## F2 O1 Pu1 in C2/c, #15
r²SCAN results
sizes of spin moments (with spin-orbit coupling, Pu): 3.41 μB
net spin moment (with spin-orbit coupling): 3.85 μB per formula unit